First-principles data

r²SCAN gives YPd4CuSn2 [R-3m, #166] an unscreened Drude plasma energy of 5.24 eV, a minimum unscreened plasma energy over polarizations of 3.75 eV, a lowest plasmon energy of 12.80 eV, a LSPR quality factor −ε′/ε″ (λ = 633 nm) of 0.58, a percentage of solar radiation absorbed by an opaque slab of 38 % and a VLT (10 nm film) of 42 %.
r²SCAN predicts that VMnB4 [P6/mmm, #191] has an unscreened Drude plasma energy of 4.38 eV, a LSPR quality factor −ε′/ε″ (λ = 633 nm) of 0.02, a percentage of solar radiation absorbed by an opaque slab of 42 %, a VLT (10 nm film) of 24 %, a spectral width of the hyperbolic regime of 0.00 eV and an average interband dielectric loss factor ε″ over the 800–2500 nm band of 38.
r²SCAN predicts that CeLu3Ru3 [R3m] has an unscreened Drude plasma energy of 3.13 eV, a minimum unscreened plasma energy over polarizations of 2.97 eV, a lowest plasmon energy of 13.79 eV, a percentage of solar radiation absorbed by an opaque slab of 45 %, a VLT (10 nm film) of 19 % and a spectral width of the hyperbolic regime of 0.00 eV.
r²SCAN predicts that FeRhSi [P4/nmm, #129] has an unscreened Drude plasma energy of 2.14 eV, a minimum unscreened plasma energy over polarizations of 1.39 eV, a lowest plasmon energy of 19.78 eV, a percentage of solar radiation absorbed by an opaque slab of 44 %, a VLT (10 nm film) of 19 % and a spectral width of the hyperbolic regime of 0.00 eV.
r²SCAN predicts that BaSrCa4 [F-43m, #216] has an unscreened Drude plasma energy of 0.99 eV, a lowest plasmon energy of 3.68 eV, a width of the transparent window on the high-energy side of the plasmon of 0.00 eV, a LSPR quality factor −ε′/ε″ (λ = 633 nm) of 1.4, a percentage of solar radiation absorbed by an opaque slab of 31 % and a VLT (10 nm film) of 61 %.
r²SCAN predicts that La4AuO7 [C2/m] has an unscreened Drude plasma energy of 2.29 eV, a minimum unscreened plasma energy over polarizations of 0.02 eV, a lowest plasmon energy of 1.72 eV, an interband threshold energy E_ib of 2.99 eV, a width of the transparent window on the high-energy side of the plasmon of 1.27 eV and a percentage of solar radiation absorbed by an opaque slab of 75 %.
r2SCAN+rVV10 gives La4GeAs2 [I-42d] an unscreened Drude plasma energy of 2.03 eV, a minimum unscreened plasma energy over polarizations of 1.97 eV, a lowest plasmon energy of 13.90 eV, a percentage of solar radiation absorbed by an opaque slab of 57 %, a VLT (10 nm film) of 45 % and a spectral width of the hyperbolic regime of 0.00 eV.
r²SCAN gives Hf2PdZn6 [P-3m1] an unscreened Drude plasma energy of 3.71 eV, a minimum unscreened plasma energy over polarizations of 3.35 eV, a lowest plasmon energy of 13.88 eV, a LSPR quality factor −ε′/ε″ (λ = 633 nm) of 0.39, a percentage of solar radiation absorbed by an opaque slab of 36 % and a VLT (10 nm film) of 30 %.
r²SCAN gives MoPdPt14 [P4/mmm, #123] an unscreened Drude plasma energy of 4.54 eV, a minimum unscreened plasma energy over polarizations of 3.83 eV, a LSPR quality factor −ε′/ε″ (λ = 633 nm) of 0.96, a percentage of solar radiation absorbed by an opaque slab of 21 %, a VLT (10 nm film) of 14 % and a spectral width of the hyperbolic regime of 0.00 eV.
r²SCAN gives Y2Ni2Ge3 [Cmcm, #63] an unscreened Drude plasma energy of 2.33 eV, a minimum unscreened plasma energy over polarizations of 1.94 eV, a lowest plasmon energy of 16.36 eV, a percentage of solar radiation absorbed by an opaque slab of 49 %, a VLT (10 nm film) of 23 % and a spectral width of the hyperbolic regime of 0.00 eV.
r2SCAN+rVV10 predicts that ordered Zr0.5Ti0.5Te2 [C2/m, #12] has an unscreened Drude plasma energy of 2.21 eV, a minimum unscreened plasma energy over polarizations of 1.52 eV, a lowest plasmon energy of 17.30 eV, a percentage of solar radiation absorbed by an opaque slab of 57 %, a VLT (10 nm film) of 51 % and a spectral width of the hyperbolic regime of 0.02 eV.
r²SCAN predicts that Mg2Ni12Si7 [P-6, #174] has an unscreened Drude plasma energy of 2.74 eV, a lowest plasmon energy of 18.94 eV, a LSPR quality factor −ε′/ε″ (λ = 633 nm) of 0.19, a percentage of solar radiation absorbed by an opaque slab of 40 %, a VLT (10 nm film) of 26 % and a spectral width of the hyperbolic regime of 0.00 eV.
r²SCAN predicts that LaPdZnAl2 [Imm2] has an unscreened Drude plasma energy of 4.78 eV, a minimum unscreened plasma energy over polarizations of 4.35 eV, a lowest plasmon energy of 12.67 eV, a LSPR quality factor −ε′/ε″ (λ = 633 nm) of 0.47, a percentage of solar radiation absorbed by an opaque slab of 36 % and a VLT (10 nm film) of 31 %.
r²SCAN gives BaPdAl3 [I4mm, #107] an unscreened Drude plasma energy of 4.85 eV, a minimum unscreened plasma energy over polarizations of 4.36 eV, a lowest plasmon energy of 11.73 eV, a LSPR quality factor −ε′/ε″ (λ = 633 nm) of 0.78, a percentage of solar radiation absorbed by an opaque slab of 36 % and a VLT (10 nm film) of 33 %.
r²SCAN predicts that Nb3P [I-4, #82] has an unscreened Drude plasma energy of 1.70 eV, a lowest plasmon energy of 21.32 eV, a percentage of solar radiation absorbed by an opaque slab of 38 %, a VLT (10 nm film) of 17 %, a spectral width of the hyperbolic regime of 0.00 eV and an average interband dielectric loss factor ε″ over the 800–2500 nm band of 59.
r²SCAN predicts that CaGa [I4/mmm, #139] has an unscreened Drude plasma energy of 3.72 eV, a minimum unscreened plasma energy over polarizations of 3.25 eV, a lowest plasmon energy of 12.59 eV, a LSPR quality factor −ε′/ε″ (λ = 633 nm) of 0.47, a percentage of solar radiation absorbed by an opaque slab of 41 % and a VLT (10 nm film) of 28 %.
r²SCAN predicts that MnPtGa [P-62m, #189] has an unscreened Drude plasma energy of 4.18 eV, a minimum unscreened plasma energy over polarizations of 4.07 eV, a lowest plasmon energy of 14.34 eV, a percentage of solar radiation absorbed by an opaque slab of 43 %, a VLT (10 nm film) of 25 % and a spectral width of the hyperbolic regime of 0.00 eV.
r²SCAN predicts that BaPd3Sb [Imma, #74] has an unscreened Drude plasma energy of 2.76 eV, a minimum unscreened plasma energy over polarizations of 2.45 eV, a lowest plasmon energy of 10.76 eV, a LSPR quality factor −ε′/ε″ (λ = 633 nm) of 0.03, a percentage of solar radiation absorbed by an opaque slab of 50 % and a VLT (10 nm film) of 32 %.
r2SCAN+rVV10 gives BaSr2LaSe4 [P2/m, #10] an unscreened Drude plasma energy of 2.95 eV, a minimum unscreened plasma energy over polarizations of 2.80 eV, a lowest plasmon energy of 1.21 eV, an interband threshold energy E_ib of 0.61 eV, a width of the transparent window on the high-energy side of the plasmon of 0.00 eV and a percentage of solar radiation absorbed by an opaque slab of 76 %.
r²SCAN predicts that Sc3ZrAs4 [Cmmm] has an unscreened Drude plasma energy of 4.01 eV, a minimum unscreened plasma energy over polarizations of 3.95 eV, a lowest plasmon energy of 17.67 eV, a percentage of solar radiation absorbed by an opaque slab of 58 %, a VLT (10 nm film) of 32 % and a spectral width of the hyperbolic regime of 0.00 eV.
r2SCAN+rVV10 predicts that Ca2La4Sb3O2 [I4/mmm] has an unscreened Drude plasma energy of 2.47 eV, a minimum unscreened plasma energy over polarizations of 0.33 eV, a lowest plasmon energy of 12.97 eV, a percentage of solar radiation absorbed by an opaque slab of 64 %, a VLT (10 nm film) of 56 % and a spectral width of the hyperbolic regime of 0.06 eV.
r²SCAN predicts that SrNiSn3 [Pmn21, #31] has an unscreened Drude plasma energy of 3.04 eV, a minimum unscreened plasma energy over polarizations of 2.66 eV, a lowest plasmon energy of 12.75 eV, a LSPR quality factor −ε′/ε″ (λ = 633 nm) of 0.14, a percentage of solar radiation absorbed by an opaque slab of 38 % and a VLT (10 nm film) of 19 %.